Cu₄S₃O (I4̄2m, no. 121) was studied in r2SCAN+D4, where its conventional cell volume (Z = 2) equals 248.5 Å³ and its volume per atom equals 15.53 Å³.
Within r2SCAN+SOC, SrInAlGe₂ (P3m1, no. 156) is found to have a conventional cell volume (5 atoms) of 125.1 Å³ and a volume per atom of 25.01 Å³.